First-principles data

formula  symmetry  theory  result
KAmPO4  Pnma  r2SCAN  modulus of the Am atomic spin moment with SO coupling 6.19 μB
TlCu6O8I  Fm-3m  r2SCAN  modulus of the Cu atomic spin moment with SO coupling 0.43 μB; modulus of the O atomic spin moment with SO coupling 0.15 μB; total spin magnetic moment with spin-orbit coupling 3.93 μB per formula unit
RaSrBiCmO6  P-1  r2SCAN  magnitude of the Cm spin magnetic moment with spin-orbit coupling 6.04 μB
In3UI2Cl6  C2/m  r2SCAN+U  modulus of the U atomic spin moment with SO coupling 2.50 μB